DFT results

formula	symmetry	system	measured	method	remark	result
C10H10N6O	C2/c	-	-	r²SCAN+rVV10	-	hull distance 241 meV per atom; E_coh 4.94 eV per atom; density 1.54 g/cm^3
LiCrGe2O6	C2/c	-	-	r²SCAN+U with the gap of HSE06, with independent particles	-	film extinction coefficient at 193 nm 0.21; film n at 193 nm 2.35
francium potassium chromium chloride (Fr2KCrCl6)	Fm-3m	-	-	r²SCAN+U+rVV10	-	⟨V_Bader⟩(Fr) 42.2 Å^3; ⟨V_Bader⟩(K) 19.1 Å^3; ⟨V_Bader⟩(Cr) 9.1 Å^3; ⟨V_Bader⟩(Cl) 31.3 Å^3
TiPtS2Se2	Pm	-	-	rev-vdW-DF2	-	heat of formation -0.81 eV per atom
gold indium antimonide (Au3InSb2)	I4/mmm	-	-	HSE06 hybrid DFT	-	electronic DOS in a window of about ±0.4 eV centered on the Fermi energy 0.343 states/eV per atom
intermetallic Pd5In	P-62m	-	-	r2SCAN meta-GGA	-	Pd 4d orbital occupancy per atom 9.3; Pd 4d-band center vs. EF (occupied states) -2.40 eV; In 5s orbital occupancy per atom 1.1; In 5s-band center vs. EF (occupied states) -6.32 eV; In 5p orbital occupancy per atom 1.9; In 5p-band center vs. EF (occupied states) -3.59 eV
Ti2Pd2GaSb	I-42d	-	-	r2SCAN meta-GGA	-	centre of the most intense infrared absorption band 221 cm^-1; integrated intensity of the strongest infrared absorption band 783 km/mol; total IR intensity 1775 km/mol; highest polar LO phonon frequency 272 cm^-1
copper sulfide (CuS2)	C2/m	-	CuS2 (pyrite type, Pa-3): density = 4.24 g/cm³	r²SCAN+rVV10	-	density 4.31 g/cm^3; decomposition energy (negative if stable) 23 meV per atom; E_coh 3.62 eV per atom; density of states at the Fermi level 0.42 per eV per atom
intermetallic NiRh4Ir7	P-1	-	-	r2SCAN meta-GGA	-	absolute local spin moment on Ni including SOC 0.79 μB; absolute local spin moment on Rh including SOC 0.14 μB; absolute local spin moment on Ir including SOC 0.10 μB; total spin magnetic moment with spin-orbit coupling 1.95 μB per formula unit
silver gallium selenide (AgGaSe2)	I-42d	in the unit cell of AgGaS2	-	r2SCAN meta-GGA	-	mean nearest-neighbor separation 2.370 Å; mean distance d_avg of the 4 nearest atoms from the Se site 2.416 Å
CoGa2S4	I-4	at 300 K	-	r2SCAN meta-GGA	-	κph ∥ a 15 W/m-K; LTC along the b-axis 15 W/m-K; lattice thermal conductivity along the c axis 20 W/m-K
Y3AlO6	R-3	holes	-	r²SCAN+SOC	-	thermopower S with 1e+18 carriers/cm³ at 900 K 816 uV/K; thermopower S with 1e+19 carriers/cm³ at 900 K 618 uV/K; thermopower S with 1e+20 carriers/cm³ at 900 K 420 uV/K; thermopower S with 1e+21 carriers/cm³ at 900 K 224 uV/K
cesium tantalum nitride (CsTaN2)	I-42d	-	-	r2SCAN meta-GGA	-	me* in the ab plane 0.47 m0; conduction-band effective mass along c 0.65 m0
Pb5(PO4)3Cl	P63/m	-	-	r2SCAN meta-GGA	-	m*_DOS (electrons) 1.1 m0; conduction-band effective DOS at 300 K 2.8e+19 cm^-3; spacing of the two lowest CBs 0.00 eV; hole effective mass 1.5 m0; density-of-states mass md* for holes 2.2 m0; valence-band effective DOS at 300 K 8.3e+19 cm^-3
intermetallic SrLa2Ni2	P4/mbm	-	-	r2SCAN meta-GGA	-	interband ε2 at 0.5 eV 69; interband ε2 at 0.75 eV 43; interband ε2 at 1 eV 30; interband ε2 at 1.25 eV 31; interband ε2 at 1.5 eV 23; interband ε2 at 2 eV 20
Pd(111) on MoSi2(110) (molybdenum disilicide structure)	-	-	-	r²SCAN+rVV10	this method failed its lab check	reversible work per unit area to separate the interface into two free surfaces 4.53 J/m2; min(W_sep, 2γ_metal) 3.78 J/m2; Young contact angle θY 0 °